PbSi7 (lead silicide) (space group Cm)
functional: GFN1-xTB (tight binding)
unit-cell volume: 386.3 Å³
number of formula units Z: 2

WZrSi2 (tungsten zirconium silicide) (space group Pmc2_1)
functional: DFT-r2SCAN
unit-cell volume (8 atoms): 125.4 Å³

intermetallic Nb4Au (space group C2/m)
functional: DFT-r2SCAN
unit-cell volume: 177.7 Å³
number of atoms in the cell: 10

Ta4W3 (space group I4/mmm)
functional: DFT-PBEsol
unit-cell volume (14 atoms): 233.4 Å³
volume per atom: 16.67 Å³

GdTiVN4 (gadolinium titanium vanadium nitride) (space group Amm2)
functional: DFT-r2SCAN
unit-cell volume: 298.8 Å³
number of atoms in the cell: 28
volume per atom: 10.67 Å³

Pt2S3Te (space group P3m1)
functional: rev-vdW-DF2
unit-cell volume: 121.0 Å³
number of formula units Z: 1

Pd2SbSe3 (space group P2_1)
functional: DFT-r2SCAN
unit-cell volume (Z = 2): 252.7 Å³

SnSi3Ge4 (space group I-42m)
functional: GFN1-xTB (tight binding)
unit-cell volume: 384.8 Å³
number of formula units Z: 2

LiIn2Ge2 (lithium indium germanide) (space group I4_1/amd)
functional: WC
unit-cell volume (Z = 4): 462.3 Å³
volume per atom: 23.12 Å³

ordered ZnSe0.8S0.2 (space group R3m)
functional: r2SCAN+rVV10
unit-cell volume (hexagonal axes, 30 atoms): 653.7 Å³

HBO2 (space group P1)
functional: DFT-r2SCAN
unit-cell volume (Z = 3): 87.96 Å³

ScTaTi2P2 (scandium tantalum titanium phosphide) (space group I4mm)
functional: DFT-r2SCAN
unit-cell volume: 186.4 Å³
number of formula units Z: 2
volume per atom: 15.53 Å³

Ti7Ta8VC16 (space group P-1)
functional: DFT-r2SCAN
unit-cell volume (32 atoms): 338.6 Å³

Ni3Sn (space group P63/mmc)
functional: DFT-r2SCAN
unit-cell volume: 100.2 Å³
number of atoms in the cell: 8
volume per atom: 12.53 Å³

Rb3MoCl6 (space group R-3)
functional: r2SCAN+U
unit-cell volume (hexagonal axes): 979.5 Å³
number of atoms in the cell: 30
volume per atom: 32.65 Å³

Ga4SnSb2Te (space group I-4)
functional: DFT-r2SCAN
unit-cell volume: 470.4 Å³
number of atoms in the cell: 16
volume per atom: 29.40 Å³